Computed values

Pd6ZnAl3 (No. 11) by r2SCAN -> formation energy from the elements -0.75 eV per atom
BaSrHfS4 (No. 107) by r²SCAN+rVV10 -> formation energy from the elements -2.19 eV per atom
Cs2CaH4 (No. 139) by r2SCAN -> formation energy from the elements -0.45 eV per atom
HfNbAg (P4/nmm) by r2SCAN -> formation energy from the elements -0.07 eV per atom
Rh2InSn (I4/mmm) by rev-vdW-DF2 (remark: doubtful: it includes the strain energy of another functional's geometry) -> formation energy from the elements -0.37 eV per atom
Al19CrO30 (No. 1) by r²SCAN+U -> formation energy from the elements -3.34 eV per atom
BiGa2S4 (No. 126) by r²SCAN+rVV10 -> formation energy from the elements -0.72 eV per atom
La4Bi2N2S (C2/m) by r²SCAN+rVV10 -> formation energy from the elements -1.62 eV per atom
CaYCuTeS2 (No. 63) by r2SCAN -> formation energy from the elements -1.69 eV per atom
Zr3Au (P4/mmm) by LDA (remark: doubtful: it includes the strain energy of another functional's geometry) -> formation energy from the elements -0.31 eV per atom
LiGa2VN4 (No. 31) by r2SCAN -> formation energy from the elements -0.79 eV per atom
1T-titanium(IV) telluride (No. 164) by rev-vdW-DF2 -> formation energy from the elements -0.71 eV per atom [measured: formation enthalpy = -50.9 kcal/mol]
Cs2Sr2IrO6 (No. 12) by r2SCAN -> formation energy from the elements -1.87 eV per atom
SnGeS4 (No. 82) by PBEsol -> formation energy from the elements -0.34 eV per atom
Sc4AuSiN (No. 63) by r2SCAN -> formation energy from the elements -1.11 eV per atom
WAl (No. 141) by AM05 -> formation energy from the elements -0.03 eV per atom
Pd5SbGe (No. 123) by vdW-DF3-opt2 (remark: doubtful: it includes the strain energy of another functional's geometry) -> formation energy from the elements -0.42 eV per atom
Mn7Fe2O6 (No. 12) by PBEsol (remark: doubtful) -> formation energy from the elements -0.97 eV per atom
Ba3ThSe7 (No. 44) by r²SCAN-L -> formation energy from the elements -1.85 eV per atom
CoGaB (No. 51) by r2SCAN -> formation energy from the elements -0.14 eV per atom
TaMo2 (Fd-3m) by PBEsol -> formation energy from the elements 0.05 eV per atom
Ba2Sb2O7 (No. 74) by r²SCAN+rVV10 -> formation energy from the elements -2.32 eV per atom
Y3CuGa3Si2 (No. 189) by r2SCAN -> formation energy from the elements -0.66 eV per atom
Co(VO)2(PO4)2 (No. 14) by r²SCAN+U -> formation energy from the elements -2.38 eV per atom
MoIr3 (No. 139) by r2SCAN -> formation energy from the elements -0.25 eV per atom
rocksalt columbium carbide (No. 225) by r2SCAN -> formation energy from the elements -0.64 eV per atom [measured: formation enthalpy = -33.2 kcal/mol (298 K)]
CdZn4Se3Te2 (No. 44) by PET-OMat-S (machine-learned potential) -> formation energy from the elements -0.58 eV per atom
Hf4Ir3Pd (No. 6) by r2SCAN -> formation energy from the elements -0.95 eV per atom
BaAuGe2 (R-3m) by AM05 -> formation energy from the elements -0.50 eV per atom
CaNiCuZn (No. 160) by r2SCAN -> formation energy from the elements -0.18 eV per atom
Tb2Mo2Fe15 (No. 166) by r2SCAN -> formation energy from the elements 0.03 eV per atom
chalcopyrite CuInSe2 (I-42d) by revTPSS -> formation energy from the elements -0.34 eV per atom [measured: formation enthalpy = -0.52 eV/atom]